Simulation summary

r²SCAN gives zinc-blende GeSi (F-43m) a specific heat capacity at 300 K of 0.427 J/(g K).
r²SCAN gives stannite Cu2CdSnS4 (I-42m) a specific heat capacity at 300 K of 0.382 J/(g K).
r²SCAN predicts that BeP$_2$ (beryllium phosphide) (C2/c, No. 15) has a specific heat capacity at 300 K of 0.776 J/(g K).
r²SCAN predicts that BaZn2(BO3)2 (P212121) has a specific heat capacity at 300 K of 0.485 J/(g K).
r²SCAN predicts that LiNbO3-type MgTiO$_3$ (R3c, No. 161) has a specific heat capacity at 300 K of 0.772 J/(g K).
r²SCAN gives BeCN$_2$ (I$\bar{4}$2d, No. 122) a specific heat capacity at 300 K of 1.12 J/(g K).
r²SCAN predicts that zircon-type ZrSiO$_4$ has a specific heat capacity at 300 K of 0.546 J/(g K).
r²SCAN predicts that Gd2TiO5 (Pnma) has a specific heat capacity at 300 K of 0.358 J/(g K).